## CsCd4As3 (P4/mmm)
r2SCAN+rVV10 results
vibrational contribution to the entropy at 50 K: 78.4 J/(mol K)
vibrational contribution to the entropy at 100 K: 174.4 J/(mol K)
vibrational contribution to the entropy at 200 K: 297.6 J/(mol K)
vibrational contribution to the entropy at 298 K: 374.4 J/(mol K)
vibrational contribution to the entropy at 600 K: 512.0 J/(mol K)
vibrational contribution to the entropy at 1000 K: 613.6 J/(mol K)

## V₂Te₉ (C2/c)
r2SCAN+rVV10 results
vibrational contribution to the entropy at 50 K: 99 J/(mol K)
vibrational contribution to the entropy at 100 K: 219 J/(mol K)
vibrational contribution to the entropy at 200 K: 382 J/(mol K)
vibrational contribution to the entropy at 298 K: 485 J/(mol K)
vibrational contribution to the entropy at 600 K: 673 J/(mol K)
vibrational contribution to the entropy at 1000 K: 813 J/(mol K)

## Mo₄La₅O₁₆ (P1)
r2SCAN+U results
vibrational contribution to the entropy at 50 K: 48 J/(mol K)
vibrational contribution to the entropy at 100 K: 152 J/(mol K)
vibrational contribution to the entropy at 200 K: 370 J/(mol K)
vibrational contribution to the entropy at 298 K: 550 J/(mol K)
vibrational contribution to the entropy at 600 K: 932 J/(mol K)
vibrational contribution to the entropy at 1000 K: 1240 J/(mol K)

## ZnO2 (Pa-3)
DFT-r2SCAN results
vibrational contribution to the entropy at 50 K: 2.4 J/(mol K)
vibrational contribution to the entropy at 100 K: 12.3 J/(mol K)
vibrational contribution to the entropy at 200 K: 36.3 J/(mol K)
vibrational contribution to the entropy at 298 K: 57.3 J/(mol K)
vibrational contribution to the entropy at 600 K: 102.3 J/(mol K)
vibrational contribution to the entropy at 1000 K: 138.6 J/(mol K)

## Mn₂Sr₃O₆ (I4/mmm)
r2SCAN+U results
vibrational contribution to the entropy at 50 K: 12 J/(mol K)
vibrational contribution to the entropy at 100 K: 58 J/(mol K)
vibrational contribution to the entropy at 200 K: 161 J/(mol K)
vibrational contribution to the entropy at 298 K: 244 J/(mol K)
vibrational contribution to the entropy at 600 K: 416 J/(mol K)
vibrational contribution to the entropy at 1000 K: 552 J/(mol K)

## CrVO4-type thallium(III) phosphate (TlPO4)
DFT-r2SCAN results
vibrational contribution to the entropy at 50 K: 13.8 J/(mol K)
vibrational contribution to the entropy at 100 K: 39.0 J/(mol K)
vibrational contribution to the entropy at 200 K: 84.0 J/(mol K)
vibrational contribution to the entropy at 298 K: 120.6 J/(mol K)
vibrational contribution to the entropy at 600 K: 203.4 J/(mol K)
vibrational contribution to the entropy at 1000 K: 273.6 J/(mol K)

## CaGaO₄B (Ccc2)
DFT-r2SCAN results
vibrational contribution to the entropy at 50 K: 8.4 J/(mol K)
vibrational contribution to the entropy at 100 K: 31.5 J/(mol K)
vibrational contribution to the entropy at 200 K: 81.2 J/(mol K)
vibrational contribution to the entropy at 298 K: 123.2 J/(mol K)
vibrational contribution to the entropy at 600 K: 218.4 J/(mol K)
vibrational contribution to the entropy at 1000 K: 299.6 J/(mol K)

## ordered Ba₀.₂₅Sr₀.₂₅Ca₀.₅Se (P2/m)
r2SCAN+rVV10 results
vibrational contribution to the entropy at 50 K: 9.2 J/(mol K)
vibrational contribution to the entropy at 100 K: 29.2 J/(mol K)
vibrational contribution to the entropy at 200 K: 58.6 J/(mol K)
vibrational contribution to the entropy at 298 K: 77.4 J/(mol K)
vibrational contribution to the entropy at 600 K: 111.8 J/(mol K)
vibrational contribution to the entropy at 1000 K: 137.0 J/(mol K)